Hf2Mn (space group C2/m) | r2SCAN+SOC | orbital moments (spins along b, Mn): -0.037 μB